First-principles data

formula, symmetry, system, functional, remark, CBM effective mass [m_e]
orthorhombic Na2S·5H2O, Cmcm, -, r²SCAN+rVV10, -, 0.43
monoclinic magnesium manganese fluoride MgMnF4, P2_1/c, -, r²SCAN+U, -, 0.56
tetragonal Sc2S2Te, I4/mmm, -, r²SCAN+rVV10, doubtful, 0.28
rhombohedral CaFe2Ti2(PO4)6, R3, -, r²SCAN+U, -, 7.20
cubic Sr3SbBr3, Pm-3m, -, r²SCAN+rVV10, -, 0.49
monoclinic sodium mercury manganese chloride NaHgMnCl5, C2/c, -, r²SCAN+U+rVV10, -, 0.64
ZnBr2·2H2O, Immm, -, r²SCAN+rVV10, -, 0.38
InPO4, I-4, -, WC, -, 0.84
triclinic C13H13NO3S, P-1, -, r²SCAN+rVV10, -, 4.70
monoclinic lanthanum yttrium indium sulfide La2YIn3S6, C2/m, +0.75% biaxial strain in the (010) plane, GGA-PBEsol, -, 0.76
tetragonal Rb2Na2SeTe, P4mm, -, GGA-PBEsol, -, 0.22
monoclinic C9H4Br3N, P2_1/c, -, r²SCAN+rVV10, -, 9.00
monoclinic indium zirconium fluoride In2ZrF6, C2/m, -, r²SCAN+rVV10, -, 1.60
orthorhombic magnesium nickel oxide MgNi2O3, Immm, -, r²SCAN+U, -, 2.50
orthorhombic lithia, Pnma, at 4 GPa, LAK, -, 0.99
cubic CsKNbVN4, F-43m, 1 + 1 superlattice, r²SCAN, -, 0.34
monoclinic strontium tungsten oxide Sr3W2O9, C2/c, -, r²SCAN, -, 1.40
monoclinic Ga2BNP2, Cm, -, GGA-PBEsol, doubtful: the gap is so narrow that the bands may be inverted, 0.34
trigonal CsRbSeF6, P3m1, -, r²SCAN, -, 2.00
cubic rubidium potassium cobalt hydride RbK2CoH6, Fm-3m, -, r²SCAN, -, 0.70
orthorhombic magnesium silicon nitride, Pna2_1, at 2 GPa, r²SCAN, -, 0.37
cubic WTeO6, Fm-3m, -, r²SCAN, -, 0.32
TiSnS4, I-4, -, r²SCAN, -, 0.68
triclinic mercury vanadium oxide HgVO3, P-1, -, r²SCAN+rVV10, -, 1.90